Calculated properties

Task: estimate the r2SCAN result for vanadium tantalum oxide (VTaO4) [F222].
Answer: unit cell volume (24 atoms) 292.7 Å³ and volume per atom 12.20 Å³

Task: estimate the r2SCAN+rVV10 result for NbSb8Te7U8 [I4mm].
Answer: unit cell volume 1379 Å³ and number of formula units Z 2

Task: estimate the r2SCAN+rVV10 result for lanthanum antimonide (LaSb3) [C2/m].
Answer: volume of the conventional unit cell (16 atoms) 479.2 Å³

Q: What does r2SCAN give for cesium osmium oxide (Cs2Os2O9) [Cm]?
A: The cell volume is 633.4 Å³ and the number of atoms in the cell is 26.

Q: What does PET-OMAD-S (machine-learned potential) give for scandium gallium nitride (ScGaN2) [Cm]?
A: The unit cell volume is 197.6 Å³ and the number of formula units Z is 4.

Task: estimate the r2SCAN+U result for CaCuO8P2Sr [P-1].
Answer: unit cell volume (26 atoms) 325.0 Å³

Q: What does r2SCAN give for yttrium oxide (YO2) [I4/mmm]?
A: The cell volume is 76.98 Å³ and the number of formula units Z is 2.

Q: What does r2SCAN+D4 give for HfSSe [R3m]?
A: The volume of the conventional unit cell (hexagonal axes, Z = 3) is 223.0 Å³.

Task: estimate the r2SCAN+U result for barium vanadium oxide (Ba5V5O14) [P-3m1].
Answer: unit-cell volume 350.2 Å³ and number of atoms in the cell 24

Q: What does r2SCAN give for PdAuSnSb [P3m1]?
A: The unit cell volume is 87.04 Å³ and the number of formula units Z is 1.

Q: What does WC give for SrPH [R3m]?
A: The volume of the unit cell (hexagonal axes) is 180.3 Å³, the number of atoms in the cell is 9 and the volume per atom is 20.04 Å³.

Q: What does PBEsol give for Cu3Au-type Au3Pd?
A: The unit cell volume (Z = 1) is 65.27 Å³ and the volume per atom is 16.32 Å³.

Q: What does SevenNet-l3i5 (machine-learned potential) give for LiInSe2 [I41/amd]?
A: The cell volume (Z = 4) is 360.9 Å³.

Task: estimate the r2SCAN result for hafnium copper aluminum carbide (Hf4CuAl4C7) [R-3m].
Answer: unit cell volume (hexagonal axes, 48 atoms) 581.8 Å³

Task: estimate the r2SCAN result for tungsten selenide (WSe3) [P6/mmm].
Answer: conventional cell volume (Z = 3) 386.0 Å³ and volume per atom 32.17 Å³

Task: estimate the r2SCAN result for ScZrF6 [Fm-3m].
Answer: cell volume (32 atoms) 561.0 Å³

Q: What does r2SCAN give for sodium copper tin chloride (Na2CuSnCl6) [R3]?
A: The cell volume V (hexagonal axes, 30 atoms) is 716.1 Å³ and the volume per atom is 23.87 Å³.

Q: What does PBE give for potassium scandium ruthenium telluride (KSc4Ru2Te) [Cmcm]?
A: The unit-cell volume (Z = 4) is 766.7 Å³.

Q: What does r2SCAN+rVV10 give for strontium cerium zirconium phosphide (Sr3Ce2ZrP6) [C2/m]?
A: The unit-cell volume is 606.0 Å³ and the number of formula units Z is 2.

Task: estimate the r2SCAN result for AgAl5S8 [F-43m].
Answer: cell volume (56 atoms) 1037 Å³

Task: estimate the r2SCAN result for Cs12PdIr3F28 [Immm].
Answer: unit cell volume (Z = 2) 1805 Å³

Task: estimate the r2SCAN result for Li5Mg7Au4 [P-43m].
Answer: unit cell volume (Z = 1) 275.5 Å³ and volume per atom 17.22 Å³

Task: estimate the PBEsol result for As2Ga5Sb3 [R-3m].
Answer: volume of the unit cell (hexagonal axes) 639.7 Å³, number of formula units Z 3 and volume per atom 21.32 Å³

Task: estimate the PBE result for indium iodide (InI) [Cmcm].
Answer: volume of the conventional unit cell 317.5 Å³, number of formula units Z 4 and volume per atom 39.68 Å³

Q: What does r2SCAN give for Ge2Mg2P3Sb [C2]?
A: The volume of the unit cell is 385.0 Å³ and the number of formula units Z is 2.

Task: estimate the PBE result for Au2BiSn [P-6m2].
Answer: unit cell volume (4 atoms) 101.9 Å³

Task: estimate the PBE result for TiSi2-type Ge2Ti.
Answer: unit cell volume (Z = 8) 387.1 Å³ and volume per atom 16.13 Å³

Task: estimate the PET-OMat-S (machine-learned potential) result for the La-Au-Pd-In compound LaAuPdIn [R3m].
Answer: cell volume (hexagonal axes) 283.0 Å³, number of formula units Z 3 and volume per atom 23.59 Å³

Task: estimate the r2SCAN result for the Zr-Pd-Cu compound Zr2PdCu [P4/mmm].
Answer: cell volume V 72.04 Å³ and number of formula units Z 1

Task: estimate the HSE06 result for zinc gallium tin phosphide (ZnGa2SnP4) [Pm].
Answer: cell volume (Z = 1) 172.6 Å³

Task: estimate the r2SCAN result for magnesium mercury zinc selenide (MgHgZn2Se4) [P-4m2].
Answer: unit cell volume 201.6 Å³, number of atoms in the cell 8 and volume per atom 25.20 Å³

Task: estimate the r2SCAN result for GeMnO4 [P2/c].
Answer: unit cell volume (12 atoms) 109.4 Å³ and volume per atom 9.120 Å³